Calculated properties

crystal; space group; system; method; lowest q = 0 optical phonon frequency ν_opt (minus sign if imaginary) [cm-1]
Ti3Mn; Immm; at 6 GPa; PET-OMAD-S (machine-learned potential); 168.4
SrMg4Sc; F-43m; +2.4% uniaxial strain along [110]; DFT-HSE06; 108.3